First-principles data

(10-10) YbAuIn surface (P-62m), 20.2 Å thin film / EV93 (remark: 4f levels left out) / calculated Eg: 0.00 eV
Rb3ClIBr (Imm2) / r²SCAN+D3(BJ)-ATM / atomic volume: 41.8 Å³ per atom
W3MnB3 (Cmcm) / r²SCAN / density of states at the Fermi level: 0.41 per eV per atom
Ba3UHf2O9 (P-3m1) / r²SCAN+U / VB effective density of states at 300 K: 1.6e+20 per cm³ / separation of the two highest valence bands in the VBM spin channel: 0.39 eV / energy separation between the spin-up and spin-down valence-band maxima: 3.00 eV
Mg2Zr3Pd3 (P63/mcm), neutral Zr-on-Mg antisite, 32-atom cell, from the pure elements / MACE-MPA-0 (machine-learned potential) / energy of formation: 0.51 eV
CrCoGaC (P-3m1) / r²SCAN / atomic volume: 10.8 Å³ per atom
RbNa2AsO4 (I-42m) / r²SCAN / me*: 0.45 m0
rubidium cobalt fluoride (Cmcm) / r²SCAN+U and HSE06 / position of the strongest infrared absorption band: 405 1/cm / intensity of the strongest infrared line: 179 km/mol / ΣI_IR: 985 km/mol / max. polar LO freq.: 501 1/cm
Sc8CAs3Te4 (R-3m) / r²SCAN / NN Sc–C separation: 2.43 Å / NN Sc–As separation: 2.66 Å / NN Sc–Te separation: 2.93 Å
(1 1 1) MnP-type platinum silicide surface / r²SCAN / γ_surf: 1.36 J m-2
SrTi(BO3)2 (R-3) / r²SCAN+rVV10 / shear elastic modulus: 55 GPa / modulus of elasticity in tension: 145 GPa
BaCaAsF (P4/nmm) / BEEF-vdW / frequency of the lowest Γ-point optical mode (negative values denote imaginary frequencies): 31.79 1/cm
TbH3 (P-3c1) / HSE / relaxation-time-normalized electrical conductivity of the undoped crystal at 300 K: 0.0050 ×10¹⁸ per Ω m s / relaxation-time-normalized electrical conductivity of the undoped crystal at 600 K: 0.18 ×10¹⁸ per Ω m s / relaxation-time-normalized electrical conductivity of the undoped crystal at 900 K: 0.75 ×10¹⁸ per Ω m s
Mg3ZnO4 (Cmmm), (001) plane strained biaxially by -2% / HSE / calculated Eg: 5.49 eV
IrPSe (Pmn21) / HSEsol / calculated Eg: 1.50 eV
MnPt5Zn2 (I4/mmm) / r²SCAN / electric field gradient Vzz at Zn: -1.86 ×10²¹ V/m² / zinc electric field gradient (EFG) asymmetry parameter: 0.00
HfZrW2Ge2 (I4mm) / HSE / atomic volume: 17.6 Å³ per atom
GaAs(111)B covered by TlInS2(0001) / r²SCAN+rVV10 with HSE06 band edges / valence band offset ΔEv (positive if lower in the substrate): -0.598 eV / conduction band offset ΔEc (positive if lower in the substrate): -1.12 eV
LaScGa (P4/nmm) / r²SCAN / La magnetic moment: 0.22 μ_B / Sc magnetic moment: 0.30 μ_B / Ga magnetic moment: -0.09 μ_B
YScGa6 (P-6m2) / r²SCAN / Y 4d electron count per atom (filled states): 2.4 / occupied Y 4d band centre relative to EF: -2.66 eV / Sc 3d electron count per atom (filled states): 1.9 / occupied Sc 3d band centre relative to EF: -2.02 eV / Ga 4s electron count per atom (filled states): 1.1 / occupied Ga 4s band centre relative to EF: -6.25 eV
NaOH·H2O (Pbca) / r²SCAN+rVV10 / mean force-constant self-term for Na: 61 N/m / mean force-constant self-term for O: 403 N/m / mean force-constant self-term for H: 233 N/m
InAlAs2(110)–YAs interface / r²SCAN with HSE06 band edges (remark: this method failed a lab check: a barrier's change between two contacts on one III–V crystal; this method failed a lab check: a barrier's change between two nitrides or other such compounds on Si or Ge) / Schottky barrier height for electrons: 0.728 eV / Schottky barrier height for holes: 0.632 eV
Ti3Nb2Sn (Cmmm) / r²SCAN / Fermi-level DOS projected onto Ti 3d orbitals (per eV per Ti atom): 1.12 / Fermi-level DOS projected onto Nb 4d orbitals (per eV per Nb atom): 1.08 / Fermi-level DOS projected onto Sn 5s orbitals (per eV per Sn atom): 0.015 / Fermi-level DOS projected onto Sn 5p orbitals (per eV per Sn atom): 0.19
BaO2(001) on top of CuInS2(110) / r²SCAN+rVV10 / work of separation per unit area: 0.516 J m-2 / shortest film–substrate distance: 2.22 Å / dipole potential step across the interface: -1.45 eV